We ran r2SCAN meta-GGA on ZnAuHf (P63/mmc) and found that its interband ε2 (0.5 eV) is 74, its interband ε2 (0.75 eV) is 31, its interband ε2 (1 eV) is 21, its interband ε2 (1.25 eV) is 17, its interband ε2 (1.5 eV) is 14 and its interband ε2 (2 eV) is 18.